Simulation summary

| Crystal | Space group | System | Theory | Remark | Result |
|---|---|---|---|---|---|
| MgBeSe2 | I-42d | at 300 K | DFT-r2SCAN | - | third- to second-order force ratio F3/F2 in percent at classical thermal displacements 19; percentage contribution of four-phonon processes to the scattering of heat-carrying phonons 7; coherences' conductivity κC as a percentage of total lattice thermal conductivity 1 |
| Al3BaZn2 | P6/mmm | - | DFT-r2SCAN | - | bulk modulus K 60 GPa |
| scandium dioxide | C2/m | T/K = 300 | DFT-r2SCAN | - | a-axis lattice thermal conductivity 26 W/(m K); b-axis lattice thermal conductivity 24 W/(m K); lattice thermal conductivity along the c axis 22 W/(m K) |
| RhSrZn2 | Cmcm | - | DFT-r2SCAN | - | elastic stiffness constant C11 109 GPa; elastic stiffness constant C12 26.7 GPa; elastic stiffness constant C13 54.0 GPa; elastic stiffness constant C22 78.7 GPa; elastic stiffness constant C23 29.2 GPa; elastic stiffness constant C33 75.8 GPa |
| FeGa4IrY2 | Amm2 | - | DFT-r2SCAN | - | Fe spin moment magnitude (with SOC) 2.66 μB |
| CsNaO4Os | I-4 | - | DFT-PBEsol | - | CBM effective mass 3.55 m0 |
| Br6Cs2RbSc | Pmmn | - | r2SCAN+rVV10 | - | Rb NQCC (absolute value) 5.87 MHz; position of the highest-frequency peak in the rubidium NQR spectrum 3.37 MHz; zz component of the Sc electric-field-gradient tensor in its principal axis system -0.067 ×10²¹ V/m²; η of the EFG at Sc 0.97; Sc NQCC (absolute value) 0.357 MHz; position of the highest-frequency peak in the scandium NQR spectrum 0.069 MHz |
| Am2CrO7Sb | Imma | - | r2SCAN+U | - | hole mass along the b-axis 1.2 m0; hole eff. mass (c direction) 4.7 m0; a-axis hole effective mass 9.2 m0 |
| monoclinic ZrO2 | P21/c | electrons | r2SCAN with spin–orbit coupling | - | largest ratio of power factor to scattering time at 300 K 9.6 ×10¹⁰ W/(m K² s); largest ratio of power factor to scattering time at 600 K 24 ×10¹⁰ W/(m K² s); largest ratio of power factor to scattering time at 900 K 39 ×10¹⁰ W/(m K² s) |
| TiTa3Mo4 | P4/mmm | - | DFT-r2SCAN | - | ρλ product along the least favorable axis 5.98 ×10⁻¹⁶ Ω m² |
| bilayer with In2Se3-oct on top of PbFI | - | - | r2SCAN+rVV10 with HSE06 band edges | this method failed a lab check: barrier for holes | ΔEv (bottom layer relative to the top layer) -0.113 eV |
| Pt3Y4Zn | Pmm2 | - | DFT-r2SCAN | - | elastic stiffness constant C44 41.7 GPa; elastic stiffness constant C55 23.5 GPa; elastic stiffness constant C66 43.6 GPa |
| AgBiOTe | P4/nmm | - | DFT-HSE06 | - | calculated energy band gap 0.66 eV |
| GeSiTi | Fdd2 | neutral missing titanium atom, 36 atoms per supercell | DFT (LDA) | - | near-Fermi-level density of states (DOS, window half-width ≈ 0.4 eV) 0.436 states/eV per atom |
| Ag3CaIn3Y2 | Amm2 | - | DFT-r2SCAN | - | In 5p electron count per atom (filled states) 2.6; occupied In 5p band center relative to the Fermi level -2.20 eV |
| CuF8Li2Zn | Cmmm | - | DFT-HSE06 | - | calculated direct band gap 0.51 eV |